Computed values

Compound & Space group & Case & Method & Remark & Result \\
\hline
ZnCd$_3$Te$_4$ & I-42m & indium on the cadmium site (In$_\text{Cd}$), Wyckoff position 4d (0, 0.5, 0.25) & DD-RSH-CAM & - & transition level ε(0/+1) measured from the VBM 2.11 eV; transition level ε(0/+1) measured down from the CBM 0.01 eV \\
antiperovskite Na$_3$OCl & - & cerium on the sodium site (Ce$_\text{Na}$) & DD-RSH-CAM & further charges may be stable & transition level ε(+2/+3) measured from the VBM 1.73 eV; transition level ε(+2/+3) measured down from the CBM 4.25 eV; transition level ε(+1/+2) measured from the VBM 5.11 eV; transition level ε(+1/+2) measured down from the CBM 0.87 eV \\
ZrHfO$_4$ & Pc & titanium on the hafnium site paired with gallium on the hafnium site (Ti$_\text{Hf}$–Ga$_\text{Hf}$), atomically ordered alloy & hybrid DFT (HSE06) & - & transition level ε(-1/0) measured from the VBM 0.95 eV; transition level ε(-1/0) measured down from the CBM 4.63 eV; transition level ε(-2/-1) measured from the VBM 3.95 eV; transition level ε(-2/-1) measured down from the CBM 1.63 eV; transition level ε(-3/-2) measured from the VBM 5.18 eV; transition level ε(-3/-2) measured down from the CBM 0.40 eV \\
amorphous SiO2 & - & Mg on Si's site, mean over sites & DFT (r2SCAN) & the same calculation in HSE06 failed its lab check; a learned potential made the glass & transition level ε(-1/0) measured from the VBM 1.88 eV; transition level ε(-2/-1) measured from the VBM 3.04 eV \\
AlGa$_3$N$_4$ & Cm & interstitial gallium (Ga$_\text{i}$) & hybrid DFT (HSE06) & further charges may be stable & transition level ε(+1/+2) measured from the VBM 2.39 eV; transition level ε(+1/+2) measured down from the CBM 1.34 eV; transition level ε(0/+1) measured from the VBM 3.69 eV; transition level ε(0/+1) measured down from the CBM 0.04 eV \\
Ba4MgSi2N6 & Fddd & Mg vacancy & r2SCAN with HSE06 band edges & - & transition level ε(-1/0) measured from the VBM 0.77 eV; transition level ε(-1/0) measured down from the CBM 1.79 eV; transition level ε(-2/-1) measured from the VBM 1.19 eV; transition level ε(-2/-1) measured down from the CBM 1.36 eV \\
a-HfO (atomic ratio Hf:O = 33.3:66.7) & - & carbon in an interstitial position (C$_\text{i}$), mean of the individual site values & DFT (r2SCAN) & the same calculation in HSE06 failed its lab check; a learned potential made the glass & transition level ε(-3/-2) measured from the VBM 3.57 eV; transition level ε(-4/-3) measured from the VBM 2.87 eV; transition level ε(+2/+4) measured from the VBM 2.04 eV; transition level ε(0/+2) measured from the VBM 2.90 eV; transition level ε(-1/+1) measured from the VBM 2.87 eV; transition level ε(-2/0) measured from the VBM 2.78 eV \\
CdGeN$_2$ & Pna2$_1$ & carbon on the nitrogen site (C$_\text{N}$), site at 0.11 0.16 0.42, multiplicity 4, Wyckoff letter a & hybrid DFT (HSE06) & - & transition level ε(0/+3) measured from the VBM 0.60 eV; transition level ε(0/+3) measured down from the CBM 1.67 eV; transition level ε(-1/0) measured from the VBM 1.37 eV; transition level ε(-1/0) measured down from the CBM 0.90 eV \\
HfSiO$_4$ & I4$_1$/amd & nitrogen on the oxygen site paired with aluminum on the silicon site (N$_\text{O}$–Al$_\text{Si}$) & PBE0 & - & transition level ε(-2/-1) measured from the VBM 3.77 eV \\
BiLaO$_4$ & C2/c & bismuth-on-lanthanum antisite (Bi$_\text{La}$) & DD-RSH-CAM & further charges may be stable & transition level ε(+1/+2) measured from the VBM 1.36 eV; transition level ε(+1/+2) measured down from the CBM 2.08 eV; transition level ε(0/+1) measured from the VBM 1.51 eV; transition level ε(0/+1) measured down from the CBM 1.92 eV \\
sillenite-type Bi$_{12}$GeO$_{20}$ & - & hydrogen in an interstitial position (H$_\text{i}$) & hybrid DFT (HSE06) & - & transition level ε(-1/+1) measured from the VBM 3.00 eV; transition level ε(-1/+1) measured down from the CBM 0.62 eV \\
Zn(NH$_3$)CO$_3$ & Pna2$_1$ & interstitial oxygen (O$_\text{i}$) & DD-RSH-CAM & - & transition level ε(-1/0) measured from the VBM 5.32 eV; transition level ε(-1/0) measured down from the CBM 3.60 eV \\
ScYO$_2$Se & P2$_1$/m & oxygen-on-selenium antisite (O$_\text{Se}$) & hybrid DFT (HSE06) & - & transition level ε(-1/0) measured from the VBM 2.96 eV; transition level ε(-1/0) measured down from the CBM 0.29 eV \\
Ba$_7$ZrB$_6$O$_{18}$ & R-3 & potassium on the barium site (K$_\text{Ba}$), on the 18f position with (x, y, z) = (0.04, 0.47, 0.31) & r2SCAN with HSE06 band edges & further charges may be stable & transition level ε(-1/0) measured from the VBM 1.43 eV; transition level ε(-1/0) measured down from the CBM 4.32 eV \\
cubic Sc$_2$O$_3$ & Ia-3 & hydrogen on the oxygen site (H$_\text{O}$) & hybrid DFT (HSE06) & - & transition level ε(0/+1) measured from the VBM 5.11 eV; transition level ε(0/+1) measured down from the CBM 0.61 eV; transition level ε(-1/0) measured from the VBM 5.43 eV; transition level ε(-1/0) measured down from the CBM 0.29 eV \\
columbite-type MgV2O6 & Pbcn & Mg on V's site & r2SCAN with HSE06 band edges & - & transition level ε(-3/-2) measured from the VBM 2.62 eV; transition level ε(-3/-2) measured down from the CBM 0.94 eV \\
MoIn$_2$O$_6$ & P4$_2$/mnm & magnesium on the indium site (Mg$_\text{In}$) & hybrid DFT (HSE06) & further charges may be stable & transition level ε(-1/0) measured from the VBM 0.88 eV; transition level ε(-1/0) measured down from the CBM 1.44 eV \\
a-ZrAlO (atomic ratio Zr:Al:O = 18.2:18.2:63.6) & - & yttrium on the zirconium site (Y$_\text{Zr}$), mean of the individual site values & hybrid DFT (HSE06) & this method failed its lab check; a learned potential made the glass; the carrier often lies away from the defect & transition level ε(-1/0) measured from the VBM 0.94 eV; transition level ε(-1/0) measured down from the CBM 4.34 eV \\
Y$_2$OS$_2$ & P2$_1$/c & chromium on the yttrium site (Cr$_\text{Y}$), Wyck. 4e, frac. coords [0.36, 0.55, 0.25] & r2SCAN with HSE06 band edges & further charges may be stable & transition level ε(-2/-1) measured from the VBM 3.51 eV; transition level ε(-2/-1) measured down from the CBM 0.07 eV \\
PdLi$_2$O$_2$ & Immm & palladium-on-lithium antisite (Pd$_\text{Li}$) & hybrid DFT (HSE06) & - & transition level ε(0/+1) measured from the VBM 1.17 eV; transition level ε(0/+1) measured down from the CBM 2.03 eV; transition level ε(-1/0) measured from the VBM 2.51 eV; transition level ε(-1/0) measured down from the CBM 0.69 eV \\
Cu2In2SeS3 & C2 & Cr on Cu's site & r2SCAN with HSE06 band edges & - & transition level ε(0/+1) measured from the VBM 0.92 eV; transition level ε(0/+1) measured down from the CBM 0.16 eV \\
MgBi$_2$O$_5$ & Pbca & vacancy on the magnesium sublattice (V$_\text{Mg}$) & hybrid DFT (HSE06) & further charges may be stable & transition level ε(+2/+3) measured from the VBM 0.89 eV; transition level ε(+2/+3) measured down from the CBM 0.77 eV; transition level ε(-2/+2) measured from the VBM 0.93 eV; transition level ε(-2/+2) measured down from the CBM 0.74 eV \\
double perovskite NbInBa$_2$O$_6$ & - & nitrogen on the oxygen site (N$_\text{O}$) & DD-RSH-CAM & further charges may be stable & transition level ε(+2/+3) measured from the VBM 1.48 eV; transition level ε(+2/+3) measured down from the CBM 4.80 eV; transition level ε(0/+2) measured from the VBM 2.42 eV; transition level ε(0/+2) measured down from the CBM 3.86 eV; transition level ε(-1/0) measured from the VBM 2.60 eV; transition level ε(-1/0) measured down from the CBM 3.68 eV \\
GaMg$_2$SbN$_4$ & Pmn2$_1$ & oxygen on the nitrogen site (O$_\text{N}$), site at 0 0.34 0.13, multiplicity 2, Wyckoff letter a & hybrid DFT (HSE06) & further charges may be stable & transition level ε(0/+1) measured from the VBM 2.61 eV; transition level ε(0/+1) measured down from the CBM 0.03 eV \\